Simulation summary

Within DFT-r2SCAN, orthorhombic Ga12P10Se2S (Imm2, no. 44) is found to have a magnetization M of 0.00 μB per atom.

Within rev-vdW-DF2, rhombohedral SrSn2As2 (R-3m, no. 166) is found to have a magnetization M of 0.00 μB per atom.

Within DFT-r2SCAN, AcNiGe3 (I4mm) is found to have a magnetization M of 0.00 μB per atom.

orthorhombic distrontium silicide was studied in r2SCAN+rVV10, where its magnetization M equals 0.00 μB per atom.

Cu2MnFeS4 (I-4) was studied in DFT-r2SCAN, where its magnetization M equals 0.12 μB per atom.

tetragonal Na2BaUOS4 (P4/m, no. 83) was studied in DFT-r2SCAN, where its magnetization M equals 0.00 μB per atom.

Within DFT-r2SCAN, KLiAl2Sb2 (P3m1) is found to have a magnetization M of 0.00 μB per atom.

Within r2SCAN+rVV10, orthorhombic RaHgSe2 (Amm2, no. 38) is found to have a magnetization M of 0.00 μB per atom.

monoclinic barium dichromate (BaCr2O7) (C2/c, no. 15) was studied in DFT-r2SCAN, where its magnetization M equals 0.00 μB per atom.

Within DFT-r2SCAN, tetragonal Mg2Ir5B2As (P4/mbm, no. 127) is found to have a magnetization M of 0.00 μB per atom.

Within DFT-r2SCAN, tetragonal La4Lu (I4/m, no. 87) is found to have a magnetization M of 0.00 μB per atom.

MnFeSc2O6 (Pc) was studied in DFT-r2SCAN, where its magnetization M equals 0.00 μB per atom.

Within DFT-r2SCAN, tetragonal EuAu2Al2 (I4/mmm, no. 139) is found to have a magnetization M of 0.00 μB per atom.

Within DFT-r2SCAN, rhombohedral Li6Ca2CdO6 (R-3, no. 148) is found to have a magnetization M of 0.00 μB per atom.

Within r2SCAN+D4, monoclinic Bi2CdS4 (C2/m, no. 12) is found to have a magnetization M of 0.00 μB per atom.

tetragonal NiRuCu2 (I4/mmm, no. 139) (in the NiAgCu2 lattice) was studied in PW91, where its magnetization M equals 0.48 μB per atom.

Within DFT-r2SCAN, ZnMnF5 (P-1) is found to have a magnetization M of 0.57 μB per atom.

pyrite-type magnesium peroxide was studied in DFT-HSE06, where its magnetization M equals 0.00 μB per atom.

tetragonal Li2CdBr4 (I-42m, no. 121) was studied in r2SCAN+rVV10, where its magnetization M equals 0.00 μB per atom.

tetragonal BaTcPF (P4/nmm, no. 129) was studied in DFT-r2SCAN, where its magnetization M equals 0.07 μB per atom.

Within DFT-r2SCAN, NbV5Ge2C (Amm2) is found to have a magnetization M of 0.08 μB per atom.

monoclinic AgGaSeS (P21/c, no. 14) was studied in DFT-PBE, where its magnetization M equals 0.00 μB per atom.

Within DFT-PBE, hexagonal HfRe2 (P63/mmc, no. 194) is found to have a magnetization M of 0.00 μB per atom.

monoclinic Li2PdCl6 (C2, no. 5) was studied in r2SCAN+rVV10, where its magnetization M equals 0.00 μB per atom.

tetragonal LiAcSb2Te (P4/nmm, no. 129) was studied in r2SCAN+rVV10, where its magnetization M equals 0.00 μB per atom.

Within DFT-r2SCAN, hexagonal ScBC (P63/mmc, no. 194) is found to have a magnetization M of 0.00 μB per atom.

tetragonal BiW2O6 (P4/mmm, no. 123) was studied in DFT-r2SCAN, where its magnetization M equals 0.00 μB per atom.

Within r2SCAN+rVV10, rhombohedral RbUCl6 (R-3, no. 148) (remark: the magnetic order is undecided) is found to have a magnetization M of 0.12 μB per atom.

Within DFT-PBE, Ce2Mn2Cu15 (R-3m) is found to have a magnetization M of 0.00 μB per atom.

cubic Cu4SiS4 (P-43m, no. 215) was studied in r2SCAN+rVV10, where its magnetization M equals 0.00 μB per atom.

orthorhombic Ba4CdZnAs4 (I222, no. 23) was studied in r2SCAN+rVV10, where its magnetization M equals 0.00 μB per atom.

Within r2SCAN+U, monoclinic KNi2CoO6 (C2/m, no. 12) is found to have a magnetization M of 0.00 μB per atom.